Simulation summary

Within PET-OMAD-S+D3(BJ) (machine-learned potential), Ag2HgSnS3Se (Cm) (remark: without LO-TO splitting) is found to have a highest-frequency Γ mode without LO–TO splitting of 337 cm⁻¹.
Within r2SCAN+rVV10, N$_{2}$O$_{3}$ (P2$_{1}$2$_{1}$2$_{1}$) (remark: without LO-TO splitting) is found to have a highest-frequency Γ mode without LO–TO splitting of 1951 cm⁻¹.